Calculated properties

Sc8Ga2Al (space group Immm) / r²SCAN / plasma frequency 1.26 eV / rms Fermi velocity 1.50 ×10⁵ m/s / resistivity times mean free path 51.6 ×10⁻¹⁶ Ω m² / lowest plasma frequency 1.03 eV / highest plasma frequency 1.38 eV / resistivity times mean free path along best axis 41.8 ×10⁻¹⁶ Ω m²